{"formula": "Ba4MnNbO8", "sg": "Cmmm", "xc": "r²SCAN+U", "total spin moment [μB per formula unit]": 0.00}
{"formula": "HfV2SnS8", "sg": "Pm", "xc": "HISS", "remark": "another spin order may be lower", "total spin moment [μB per formula unit]": 2.00}